Calculated properties

With HSE, we obtain for LaNiTi₂ (space group P4/mmm, No. 123) (with the lattice vectors of LaSc₂Ni) a density of states within about 0.2 eV of the Fermi energy of 1.292 states/eV per atom and an average Fermi velocity of 2.688 10⁵ m/s.
With MGGAC, we obtain for PdSi₂V₂ (space group P4/mbm, No. 127) a density of states within about 0.2 eV of the Fermi energy of 0.840 states/eV per atom.
Calculations on NbRhCo4 (space group F-43m) with r²SCAN yield a density of states within about 0.2 eV of the Fermi energy of 0.975 states/eV per atom, a near-EF spin polarization of -54.89 % and a maximum spin magnetic moment on a single atom of 1.912 Bohr magnetons.
With GGA-PBEsol, we obtain for the (100) face of B₂CIr₂La (space group I4/mmm, No. 139) (7.7 Å thin film) a density of states within about 0.2 eV of the Fermi energy of 0.452 states/eV per atom.
Calculations on ordered Mg₀.₈₇₅Zn₀.₁₂₅ (space group P6̄m2, No. 187) (-0.5% [11̄00] uniaxial strain) with HSE12s (remark: doubtful) yield a density of states within about 0.2 eV of the Fermi energy of 0.317 states/eV per atom.
Calculations on Ti6Ga2C (space group P4/mmm) with HSE yield a density of states within about 0.2 eV of the Fermi energy of 0.629 states/eV per atom, a polycrystalline shear modulus in the Voigt-Reuss-Hill approximation of 88.16 GPa, a VRH-averaged elastic modulus E of 220.3 GPa, a single-crystal elastic constant C11 of 277.7 GPa, a single-crystal elastic constant C12 of 84.60 GPa and a single-crystal elastic constant C13 of 96.05 GPa.
Calculations on Hf₂MoN₃ (space group Immm, No. 71) with rev-vdW-DF2 yield a density of states within about 0.2 eV of the Fermi energy of 0.365 states/eV per atom.
Calculations on C₂Se₂SnTi₃ (space group P3m1, No. 156) (at a pressure of 6 GPa) with GGA-PBEsol yield a density of states within about 0.2 eV of the Fermi energy of 0.349 states/eV per atom.
Calculations on FeHf₃Rh₂ (space group P4/mmm, No. 123) (biaxial ε∥ = -1.2%, (001) plane) with MS-B86bl yield a density of states within about 0.2 eV of the Fermi energy of 0.729 states/eV per atom, a near-EF spin polarization of 18.16 % and a maximum spin magnetic moment on a single atom of 1.324 Bohr magnetons.
With r²SCAN, we obtain for the (101) face of NiSi₂Ti (space group P4/nmm, No. 129) (9.8 Å thin film) a density of states within about 0.2 eV of the Fermi energy of 0.624 states/eV per atom.
With DFT-LDA, we obtain for PdPtSb₂ (space group P3̄m1, No. 164) a density of states within about 0.2 eV of the Fermi energy of 0.497 states/eV per atom.
With rev-vdW-DF2, we obtain for hafnium tritelluride (HfTe₃) (space group Cmcm, No. 63) a density of states within about 0.2 eV of the Fermi energy of 0.305 states/eV per atom.
Calculations on Co2PtPdSi2 (space group P-4m2) with r²SCAN yield a density of states within about 0.2 eV of the Fermi energy of 0.506 states/eV per atom.
Calculations on tetraindium tritelluride (In₄Te₃) (space group R3̄m, No. 166) with DFT-LDA yield a density of states within about 0.2 eV of the Fermi energy of 0.477 states/eV per atom.
Calculations on GeSiTi (space group Amm2, No. 38) (biaxial ε∥ = -1.5%, (010) plane) with GGA-PBEsol yield a density of states within about 0.2 eV of the Fermi energy of 0.272 states/eV per atom, an E_strain of 5.336 meV atom⁻¹ and an average in-plane normal stress (+ tensile, − compressive) of -3.915 GPa.
With HSE, we obtain for hcp Zn (space group P63/mmc) (remark: doubtful: the k-mesh, or the interpolation on it, may be too coarse) a density of states within about 0.2 eV of the Fermi energy of 0.190 states/eV per atom and an average Fermi velocity of 14.68 10⁵ m/s.